Simulation summary

Formula & Symmetry & Method & VB1–VB2 splitting in the spin channel of the VBM [eV] \\
\hline
Gd$_2$GaSbO$_7$ & Imma & DFT-r2SCAN & 0.15 \\